DFT results

Q: What does r2SCAN give for Ti2TaRh5 in Pbam?
A: The ρλ along the worst axis is 38.8 ×10⁻¹⁶ Ω m².

Q: What does HSE06, on the structure from r²SCAN give for orthorhombic As4GeO12 in Pbcn?
A: The ε_∞ (HSE06) is 2.60.

Task: estimate the r²SCAN+U result for monoclinic strontium manganite in C2/m.
Answer: energy above hull (E_hull) 44 meV/atom and mass density 5.06 g/cm^3

Q: What does r²SCAN+rVV10 give for P4mm PbTiO3(100) on a Pnma MgB4(100) substrate?
A: The ideal work of separation (W_sep) is 1.39 J/m2 and the shortest film–substrate distance is 1.42 Å.